tetragonal FrMg4Sb3 (P4/mmm) / r²SCAN+rVV10 / ab-plane hole mass 1.4 m_0 / effective mass of holes in the c direction 0.69 m_0